Calculated properties

At the r²SCAN level, the (110) facet of PdCrO4 (I41md, No. 109) (8.9 Å thin film) shows an avg. NN distance rNN of 1.842 Å, a separation of the film's two opposite outermost atomic planes of 8.531 Å and a shortest interatomic distance of 1.681 Å.